Q: What does HSE06 give for Ti6TaAl5 [Cmmm, #65]?
A: The unit cell volume (Z = 2) is 387.9 Å³ and the volume per atom is 16.16 Å³.

Task: estimate the r²SCAN+rVV10 result for C22H28I2N4O2PtS2 [P-1, #2].
Answer: cell volume 663.7 Å³ and number of atoms in the cell 61

Task: estimate the r2SCAN result for MgTaN2 [Ama2, #40].
Answer: unit cell volume (Z = 24) 980.2 Å³

Task: estimate the PET-MAD-S 1.6 (machine-learned potential) result for tetragonal Ru2Sn3.
Answer: conventional cell volume 381.4 Å³, number of formula units Z 4 and volume per atom 19.07 Å³

Q: What does r2SCAN give for CsCl-type GdZn?
A: The unit-cell volume (2 atoms) is 46.06 Å³.

Task: estimate the r²SCAN+rVV10 result for CsReCl4 [P4/mmm, #123].
Answer: cell volume V (Z = 2) 460.0 Å³

Task: estimate the r2SCAN result for MnPt3Al2 [Imma, #74].
Answer: cell volume V 346.8 Å³ and number of atoms in the cell 24

Task: estimate the HISS result for Nb3In [P4/mmm, #123].
Answer: cell volume V 74.47 Å³ and number of formula units Z 1